Computed values

* magnesium gallate (MgGa₂O₄) (space group No. 91), silicon-for-gallium substitution (SiGa), Wyckoff position 4b at (0.5, 0.24, 0), most favourable chemical potential limit for the defect: r²SCAN with HSE06 band edges (remark: further charges may be stable) formation energy E_f of the defect with charge +1 for a Fermi level at the top of the valence band -2.80 eV, formation energy E_f of the defect with charge 0 for a Fermi level at the top of the valence band 1.91 eV
* BiSb3Se6 (space group P21/m), interstitial Se, in the growth that favours it most: r²SCAN+rVV10 with HSE06 band edges (remark: further charges may be stable) formation energy E_f of the defect with charge 0 for a Fermi level at the top of the valence band 0.80 eV, formation energy E_f of the defect with charge -1 for a Fermi level at the top of the valence band 2.26 eV, formation energy E_f of the defect with charge -2 for a Fermi level at the top of the valence band 2.62 eV
* brannerite-type cadmium metavanadate (space group No. 12), nickel-for-vanadium substitution (Ni_{V}), at the defect's most favorable μ limit: r²SCAN with HSE06 band edges formation energy E_f of the defect with charge -3 for a Fermi level at the top of the valence band 10.53 eV
* SrSi₇N₁₀ (space group No. 7), oxygen-for-nitrogen substitution (ON), 2a site, fractional coordinates 0.2, 0.16, 0.33, growth limit where the defect forms most readily: r²SCAN with HSE06 band edges formation energy E_f of the defect with charge +1 for a Fermi level at the top of the valence band -2.26 eV, formation energy E_f of the defect with charge 0 for a Fermi level at the top of the valence band 2.21 eV, formation energy E_f of the defect with charge -1 for a Fermi level at the top of the valence band 5.59 eV
* CdBeSe₂ (space group No. 33), beryllium-site vacancy (VBe), at the defect's most favorable μ limit: r²SCAN with HSE06 band edges (remark: further charges may be stable) formation energy E_f of the defect with charge 0 for a Fermi level at the top of the valence band 1.79 eV, formation energy E_f of the defect with charge -1 for a Fermi level at the top of the valence band 2.46 eV, formation energy E_f of the defect with charge -2 for a Fermi level at the top of the valence band 3.70 eV
* AgCuCdGeSe₄ (space group No. 82), chromium-for-copper substitution (CrCu), at the defect's most favorable μ limit: r²SCAN+rVV10 with HSE06 band edges (remark: further charges may be stable) formation energy E_f of the defect with charge +3 for a Fermi level at the top of the valence band 1.80 eV, formation energy E_f of the defect with charge +1 for a Fermi level at the top of the valence band 0.82 eV, formation energy E_f of the defect with charge 0 for a Fermi level at the top of the valence band 1.58 eV, formation energy E_f of the defect with charge -1 for a Fermi level at the top of the valence band 3.31 eV
* K2Pb(OH)6 (space group R-3), K vacancy, in equilibrium with the phases into which the crystal would decompose: r²SCAN with HSE06 band edges (remark: further charges may be stable) formation energy E_f of the defect with charge 0 for a Fermi level at the top of the valence band 2.37 eV, formation energy E_f of the defect with charge -1 for a Fermi level at the top of the valence band 3.91 eV
* BaGa₂Si₂O₈ (space group No. 15), antisite silicon on the gallium sublattice (SiGa), Wyckoff site 8f, x = 0.08, y = 0.12, z = 0.53, optimal growth conditions for forming this defect: r²SCAN with HSE06 band edges (remark: further charges may be stable) formation energy E_f of the defect with charge +1 for a Fermi level at the top of the valence band -4.21 eV
* Ca₂Ti₃O₈ (space group No. 12), oxygen interstitial (Oᵢ), at the defect's most favorable μ limit: r²SCAN with HSE06 band edges (remark: further charges may be stable) formation energy E_f of the defect with charge +1 for a Fermi level at the top of the valence band 0.93 eV, formation energy E_f of the defect with charge 0 for a Fermi level at the top of the valence band 2.11 eV, formation energy E_f of the defect with charge -1 for a Fermi level at the top of the valence band 4.79 eV, formation energy E_f of the defect with charge -2 for a Fermi level at the top of the valence band 6.87 eV
* KSbF6 (space group Ia-3), F vacancy, in the growth that favours it most: r²SCAN with HSE06 band edges (remark: By its imaginary polar vibration the perfect crystal would distort at 0 K, and these numbers are for the undistorted form) formation energy E_f of the defect with charge +1 for a Fermi level at the top of the valence band -3.29 eV, formation energy E_f of the defect with charge 0 for a Fermi level at the top of the valence band 1.28 eV, formation energy E_f of the defect with charge -1 for a Fermi level at the top of the valence band 6.88 eV
* BaSr₂O₃ (space group No. 164), chlorine-for-oxygen substitution (ClO), Wyckoff position 1b at (0, 0, 0.5), most favourable chemical potential limit for the defect: r²SCAN with HSE06 band edges (remark: further charges may be stable) formation energy E_f of the defect with charge +1 for a Fermi level at the top of the valence band -2.18 eV, formation energy E_f of the defect with charge 0 for a Fermi level at the top of the valence band 1.97 eV
* ZrCuSiAs-type LaZnAsO, arsenic-site vacancy (VAs), at the defect's most favorable μ limit: r²SCAN with HSE06 band edges formation energy E_f of the defect with charge +1 for a Fermi level at the top of the valence band 0.16 eV, formation energy E_f of the defect with charge 0 for a Fermi level at the top of the valence band 1.46 eV
* MgBe₂Te₃ (space group No. 9), praseodymium-for-magnesium substitution (PrMg), at the defect's most favorable μ limit: r²SCAN+rVV10 with HSE06 band edges (remark: further charges may be stable) formation energy E_f of the defect with charge +1 for a Fermi level at the top of the valence band 0.89 eV, formation energy E_f of the defect with charge 0 for a Fermi level at the top of the valence band 2.83 eV, formation energy E_f of the defect with charge -1 for a Fermi level at the top of the valence band 6.12 eV, formation energy E_f of the defect with charge -2 for a Fermi level at the top of the valence band 8.83 eV
* zircon lutetium orthovanadate, lutetium-site vacancy (v_{Lu}), at the defect's most favorable μ limit: r²SCAN with HSE06 band edges (remark: further charges may be stable) formation energy E_f of the defect with charge -3 for a Fermi level at the top of the valence band 11.67 eV
* 1T-zirconium diselenide, oxygen-for-selenium substitution (OSe), at the defect's most favorable μ limit: r²SCAN+rVV10 with HSE06 band edges formation energy E_f of the defect with charge 0 for a Fermi level at the top of the valence band 0.69 eV
* wurtzite GaN (space group P63mc), P on Ga's site, in the growth that favours it most: r²SCAN with HSE06 band edges (remark: further charges may be stable) formation energy E_f of the defect with charge +2 for a Fermi level at the top of the valence band -2.53 eV, formation energy E_f of the defect with charge +1 for a Fermi level at the top of the valence band 0.56 eV, formation energy E_f of the defect with charge 0 for a Fermi level at the top of the valence band 3.73 eV
* sulvanite-type Cu₃NbTe₄, tungsten-for-niobium substitution (WNb), at the defect's most favorable μ limit: r²SCAN+rVV10 with HSE06 band edges (remark: further charges may be stable) formation energy E_f of the defect with charge +1 for a Fermi level at the top of the valence band -0.44 eV, formation energy E_f of the defect with charge 0 for a Fermi level at the top of the valence band 0.64 eV, formation energy E_f of the defect with charge -1 for a Fermi level at the top of the valence band 2.28 eV
* Ag₄HgGe₂S₇ (space group No. 9), aluminum-for-germanium substitution (AlGe), 4a site, fractional coordinates 0.35, 0.33, 0.78, growth limit where the defect forms most readily: r²SCAN with HSE06 band edges formation energy E_f of the defect with charge +1 for a Fermi level at the top of the valence band 1.01 eV, formation energy E_f of the defect with charge 0 for a Fermi level at the top of the valence band 1.02 eV, formation energy E_f of the defect with charge -1 for a Fermi level at the top of the valence band 1.11 eV
* SrCaO₂ (space group No. 141), cobalt-for-calcium substitution (CoCa), at the defect's most favorable μ limit: r²SCAN with HSE06 band edges formation energy E_f of the defect with charge +3 for a Fermi level at the top of the valence band -1.96 eV, formation energy E_f of the defect with charge +2 for a Fermi level at the top of the valence band -1.84 eV, formation energy E_f of the defect with charge +1 for a Fermi level at the top of the valence band -1.05 eV, formation energy E_f of the defect with charge 0 for a Fermi level at the top of the valence band 0.95 eV, formation energy E_f of the defect with charge -1 for a Fermi level at the top of the valence band 4.46 eV, formation energy E_f of the defect with charge -2 for a Fermi level at the top of the valence band 9.43 eV
* Ba₃Al(BO₃)₃ (space group No. 148), oxygen interstitial (Oᵢ), at the defect's most favorable μ limit: r²SCAN with HSE06 band edges formation energy E_f of the defect with charge +1 for a Fermi level at the top of the valence band 1.56 eV, formation energy E_f of the defect with charge 0 for a Fermi level at the top of the valence band 2.57 eV, formation energy E_f of the defect with charge -1 for a Fermi level at the top of the valence band 4.89 eV, formation energy E_f of the defect with charge -2 for a Fermi level at the top of the valence band 7.63 eV
* Cu₂MgSiS₄ (space group No. 121), antisite magnesium on the copper sublattice (MgCu), at the defect's most favorable μ limit: r²SCAN with HSE06 band edges formation energy E_f of the defect with charge +1 for a Fermi level at the top of the valence band -0.21 eV, formation energy E_f of the defect with charge -1 for a Fermi level at the top of the valence band 5.15 eV
* CaTa₂O(P₄O₁₃)(P₂O₇) (space group No. 12), titanium-for-tantalum substitution (TiTa), Wyckoff position 4g (0, 0.24, 0), chemical potential limit giving the lowest defect formation energy: r²SCAN with HSE06 band edges (remark: further charges may be stable) formation energy E_f of the defect with charge 0 for a Fermi level at the top of the valence band 1.97 eV, formation energy E_f of the defect with charge -1 for a Fermi level at the top of the valence band 3.76 eV, formation energy E_f of the defect with charge -2 for a Fermi level at the top of the valence band 8.68 eV
* BaLa₂PtO₅ (space group No. 127), barium-site vacancy (VBa), at the defect's most favorable μ limit: r²SCAN with HSE06 band edges (remark: further charges may be stable) formation energy E_f of the defect with charge -1 for a Fermi level at the top of the valence band 2.66 eV, formation energy E_f of the defect with charge -2 for a Fermi level at the top of the valence band 3.33 eV
* SrLa₂O₄ (space group No. 227), yttrium-for-strontium substitution (YSr), at the defect's most favorable μ limit: r²SCAN with HSE06 band edges (remark: further charges may be stable) formation energy E_f of the defect with charge +1 for a Fermi level at the top of the valence band -3.52 eV, formation energy E_f of the defect with charge -1 for a Fermi level at the top of the valence band 6.88 eV
* NdEr3S6 (space group P21/m), Nd vacancy, in the growth that favours it most: r²SCAN with HSE06 band edges (remark: further charges may be stable) formation energy E_f of the defect with charge +1 for a Fermi level at the top of the valence band 1.70 eV, formation energy E_f of the defect with charge -1 for a Fermi level at the top of the valence band 2.92 eV, formation energy E_f of the defect with charge -3 for a Fermi level at the top of the valence band 4.82 eV
* TlGeS2 (space group Pnma), Br on S's site, site 4c at 0.01 0.25 0.92, in the growth that favours it most: r²SCAN+rVV10 with HSE06 band edges formation energy E_f of the defect with charge +1 for a Fermi level at the top of the valence band -0.50 eV, formation energy E_f of the defect with charge -1 for a Fermi level at the top of the valence band 1.97 eV
* In4As3P (space group Pmm2), In vacancy, site 1a at 0 0 0, in the growth that favours it most: r²SCAN+rVV10 with HSE06 band edges (remark: further charges may be stable) formation energy E_f of the defect with charge +1 for a Fermi level at the top of the valence band 2.32 eV, formation energy E_f of the defect with charge -1 for a Fermi level at the top of the valence band 3.66 eV, formation energy E_f of the defect with charge -2 for a Fermi level at the top of the valence band 4.15 eV, formation energy E_f of the defect with charge -3 for a Fermi level at the top of the valence band 4.54 eV
* Ga₇AlSb₈ (space group No. 216), antimony interstitial (Sbᵢ), at the defect's most favorable μ limit: r²SCAN+rVV10 with HSE06 band edges formation energy E_f of the defect with charge +1 for a Fermi level at the top of the valence band 3.28 eV, formation energy E_f of the defect with charge 0 for a Fermi level at the top of the valence band 3.44 eV, formation energy E_f of the defect with charge -1 for a Fermi level at the top of the valence band 4.13 eV
* Rb₂SrThS₄ (space group No. 10), sulfur-site vacancy (VS), Wyckoff position 2m at (0.26, 0, 0.7), chemical-potential limit giving the lowest defect formation energy: r²SCAN+rVV10 with HSE06 band edges (remark: further charges may be stable) formation energy E_f of the defect with charge +2 for a Fermi level at the top of the valence band -3.57 eV, formation energy E_f of the defect with charge +1 for a Fermi level at the top of the valence band -1.72 eV, formation energy E_f of the defect with charge 0 for a Fermi level at the top of the valence band 1.39 eV
* Hf₇TiO₁₆ (space group No. 1), titanium-site vacancy (VTi), at the defect's most favorable μ limit: r²SCAN with HSE06 band edges formation energy E_f of the defect with charge -4 for a Fermi level at the top of the valence band 12.96 eV
* silver permanganate (AgMnO₄) (space group No. 14), hydrogen at an interstitial site (Hᵢ), chemical potential limit: equilibrium with host decomposition phases: r²SCAN with HSE06 band edges (remark: further charges may be stable) formation energy E_f of the defect with charge +1 for a Fermi level at the top of the valence band -0.06 eV
* ZnMo₂O₇ (space group No. 4), oxygen-site vacancy (VO), 2a site, fractional coordinates 0.25, 0.79, 0.41, growth limit where the defect forms most readily: r²SCAN with HSE06 band edges (remark: From another starting structure this defect rearranged the whole cell, so a lower form exists, its energies are upper limits, and its levels may be wrong) formation energy E_f of the defect with charge +2 for a Fermi level at the top of the valence band -3.47 eV, formation energy E_f of the defect with charge +1 for a Fermi level at the top of the valence band -0.61 eV, formation energy E_f of the defect with charge 0 for a Fermi level at the top of the valence band 2.88 eV